Calculated properties

TiV2S4Se2 (P-3m1) was studied in PBEsol+DMFT, where its electronic specific heat coefficient Cel/T equals 33.759 mJ/(mol K²).
The (001) surface of ScMn4P2 (P42/mnm) (9.1 Å film) was studied in PBEsol+DMFT, where its electronic specific heat coefficient Cel/T equals 23.793 mJ/(mol K²).